Simulation summary

Ti2N2O (Cmc21) by r2SCAN meta-GGA → lowest Γ-point phonon frequency excluding acoustic modes (imaginary reported as negative) 113.6 cm^-1, directionally averaged linear coefficient of thermal expansion (CTE) at 300 K -2.968 10⁻⁶/K, average Grüneisen parameter at 300 K -0.461, constant-pressure heat capacity at 300 K 87.75 J/(mol K), 298.15 K entropy 86.10 J/(mol K)